First-principles data

hybrid DFT (HSE06) run on Cd₃S₂O (#9) finished: average distance between O and its 4 nearest neighbours = 2.234 Å, average distance between S and its 4 nearest neighbours = 2.546 Å